## InYNAs [P3m1]
r2SCAN results
unit cell volume (Z = 1): 91.11 Å³
volume per atom: 22.78 Å³

## HfMo3N4 [I4/mmm]
PBEsol results
unit cell volume: 164.2 Å³
number of formula units Z: 2

## B1 tantalum carbide
LDA results
unit cell volume: 85.99 Å³
number of atoms in the cell: 8
volume per atom: 10.75 Å³

## RuNi3CuAl5 [P4mm]
r2SCAN results
unit cell volume (Z = 1): 123.2 Å³

## Li2NbVS4 [P-6m2]
r2SCAN results
unit cell volume (Z = 1): 123.6 Å³
volume per atom: 15.45 Å³

## V2C [Pbcn]
BEEF-vdW results
unit cell volume: 131.3 Å³
number of formula units Z: 4

## Cd2Ga2O5 [R3m]
PBEsol results
unit cell volume (hexagonal axes): 340.3 Å³
number of formula units Z: 3
volume per atom: 12.61 Å³

## Mg2HgPAs [P3m1]
PET-OMAD-S (machine-learned potential) results
unit cell volume: 102.2 Å³
number of atoms in the cell: 5
volume per atom: 20.43 Å³

## weberite-type Na2ZnGaF7
r2SCAN results
unit cell volume: 546.9 Å³
number of formula units Z: 4
volume per atom: 12.43 Å³

## LiPtF6 [R-3]
MACE-MPA-0 (machine-learned potential) results
unit cell volume (hexagonal axes): 329.0 Å³
number of atoms in the cell: 24

## silicon carbide (SiC) [Amm2]
PBEsol results
unit cell volume (16 atoms): 170.2 Å³

## CuFe2Cr3S8 [R-3m]
r2SCAN results
unit cell volume (hexagonal axes): 736.3 Å³
number of formula units Z: 3
volume per atom: 17.53 Å³

## TaNiGa [P-6m2]
PET-OMat-S (machine-learned potential) results
unit cell volume (Z = 1): 43.20 Å³
volume per atom: 14.40 Å³

## Fe3CoMn3 [Cm]
MEAM (force field) results
unit cell volume (Z = 2): 166.1 Å³
volume per atom: 11.86 Å³

## CuCo4InTe8 [F-43m]
r2SCAN results
unit cell volume (Z = 4): 1329 Å³

## InTeS2 [R-3m]
r²SCAN+rVV10 results
unit cell volume (hexagonal axes): 302.3 Å³
number of atoms in the cell: 12

## rock-salt europium selenide
optB86b-vdW results
unit cell volume (8 atoms): 220.2 Å³

## PS2 [P21]
r²SCAN+D3(BJ) results
unit cell volume: 534.1 Å³
number of atoms in the cell: 24

## GaAl3As4 [P2/m]
r2SCAN results
unit cell volume: 147.0 Å³
number of atoms in the cell: 8

## SrSnN2 [I-42d]
PBEsol+D3(BJ)-ATM results
unit cell volume: 259.3 Å³
number of formula units Z: 4

## Ba3Sc2O5I2 [I4/mmm]
r2SCAN results
unit cell volume: 525.4 Å³
number of atoms in the cell: 24

## Zr8Sn3Ge [P422]
PET-OMat-S (machine-learned potential) results
unit cell volume (12 atoms): 268.3 Å³
volume per atom: 22.36 Å³

## W2SSe3 [P-6m2]
GFN1-xTB (tight binding) results
unit cell volume: 220.0 Å³
number of formula units Z: 2

## TaVRu2 [P4/mmm]
MACE-MPA-0 (machine-learned potential) results
unit cell volume (Z = 1): 59.63 Å³
volume per atom: 14.91 Å³